DFT results

Q: What does r²SCAN give for Zn2Te3O8 (space group C2/c)?
A: The ρ is 5.54 g cm⁻³, the energy relative to the most stable decomposition products is -16 meV/atom and the cohesive energy per atom is 3.77 eV atom⁻¹.

Task: estimate the r²SCAN result for GeHfSc (space group P4/nmm).
Answer: ρ 8.01 g cm⁻³, energy relative to the most stable decomposition products 79 meV/atom, cohesive energy per atom 5.45 eV atom⁻¹ and N(EF) 0.55 per eV per atom

Task: estimate the r²SCAN result for Cd2Hg4OSTe4 (space group C2).
Answer: ρ 7.356 g cm⁻³, mean nearest-neighbour distance 2.572 Å, length of lattice vector a 6.281 Å, lattice constant b 18.12 Å, c-axis lattice parameter 6.289 Å and conventional unit cell angle β 90.16 deg

Task: estimate the r2SCAN+rVV10 result for B0.61Si0.28Zr0.11O1.7 glass (remark: a learned potential made the glass).
Answer: mass density 2.383 g cm⁻³, tensile modulus 39.422 GPa, mean cation coordination number 3.594, mean bond distance 1.566 Å and formation energy -2.774 eV atom⁻¹

Q: What does r2SCAN+U give for FeO (space group P4_2/mmc)?
A: The ρ is 4.85 g cm⁻³ and the energy relative to the most stable decomposition products is 78 meV/atom.
In experiments on FeO (cubic, Fm-3m), the density is 6 g/cm³ (298 K).

Q: What does r²SCAN give for amorphous Co66P21Ti13 (remark: a learned potential made the glass)?
A: The mass density is 7.468 g cm⁻³, the mean coordination is 11.99, the mean bond distance is 2.527 Å and the formation energy is -0.294 eV atom⁻¹.

Task: estimate the r²SCAN result for Rh2S3Si3 (space group R-3).
Answer: ρ 4.75 g cm⁻³, energy relative to the most stable decomposition products 86 meV/atom and cohesive energy per atom 4.93 eV atom⁻¹

Task: estimate the r²SCAN result for SSeSr6Te4 (space group C2/m).
Answer: ρ 4.560 g cm⁻³, mean nearest-neighbour distance 3.190 Å, length of lattice vector a 8.005 Å, lattice constant b 13.88 Å, c-axis lattice parameter 8.004 Å and conventional unit cell angle β 110.0 deg